Simulation summary

| Crystal | Symmetry | System | Theory | Remark | Result |
|---|---|---|---|---|---|
| PrYCr4Si4 | P4/mmm, #123 | double counting: fixed, bands: r2scan, kelvin: 600 | r2SCAN+DMFT at 600 K with a fixed double counting | 4f levels left out | magnetic-ion character at the poorer band edge in DMFT, set to 0 if gapless or if a wide band determines the gap 0.00 % |
| Li3SbO4 | P2/c | C on O's site, site 4g at 0.28 0.4 0.51, in the growth that favours it most | r2SCAN with HSE06 band edges | further charges may be stable | defect formation energy at mid-gap 5.34 eV |
| BaCaZnAs2 | Cmc2_1, #36 | evaluated at temperature T = 600 K | r2SCAN+rVV10 | - | phonon thermal conductivity 1.2 W/mK; κ_lat without phonon-isotope scattering 1.2 W/mK; lattice thermal conductivity of a polycrystal with 100 nm grains 0.98 W/mK; thermal diffusivity α (lattice only) 0.76 mm²/s; isochoric heat capacity per unit volume 1.56 MJ/(m³ K); heat-capacity-weighted anharmonic phonon linewidth as a percentage of frequency 4.0 |
| Li2Sc2Au2InAl | P-4m2, #115 | - | r²SCAN | - | magnitude of e²qQ/h at the In site 4.60 MHz; max. NQR freq. (In) 0.767 MHz; Vzz at the Al nucleus 0.011 ×10²¹ V/m²; asymmetry parameter η of the Al EFG tensor 0.00; magnitude of e²qQ/h at the Al site 0.040 MHz; max. NQR freq. (Al) 0.012 MHz |
| CaAg2InS4 | I-42m, #121 | - | r²SCAN | - | bulk modulus B0 57 GPa |
| Ba8AgAu4 | C2/m, #12 | - | r²SCAN | - | density of states at the Fermi level 0.90 per eV per atom |
| K4CaU3S12 | Im-3m, #229 | - | r2SCAN+rVV10 | - | distance to the convex hull 94 meV/atom; cohesive energy per atom 4.54 eV/atom; density 3.92 g cm⁻³; formation enthalpy with spin-orbit coupling -1.523 eV/atom |
| CuBe3AlO5 | R3m, #160 | - | r²SCAN | - | fully quasi-harmonic mean linear thermal expansivity at T = 300 K computed with r2SCAN 5.3 ×10⁻⁶ K⁻¹; degree of cancellation of the positive thermal expansivity contribution by negative-γ phonon modes at T = 300 K (r2SCAN meta-GGA) 1 %; phonon thermal conductivity divided by linear expansion coefficient at 300 K from r2SCAN 17.12 MW/m |